Crystal	Case	Theory	Thermoelectric power from AMSET for 10¹⁹ holes/cm³ at 900 K [μV K⁻¹]	AMSET power factor S²σ at optimal hole doping at 900 K [μW/(cm K²)]	Peak thermoelectric power factor (PF) for holes along the most favorable axis calculated with AMSET at 900 K [μW/(cm K²)]	Ratio of the maximum p-type power factor along the best axis to the worst-axis power factor at the same carrier concentration (AMSET, 900 K)	Maximum p-type thermoelectric figure of merit at 900 K (assumed κL)
hexagonal antiperovskite Ba3BiN	temperature: 900, bands: hse06, carriers: holes, doping: 19	AMSET without the carriers' screening of phonons (r²SCAN's bands fitted to HSE06's, with spin-orbit coupling)	338	4.9	5.9	2.0	0.35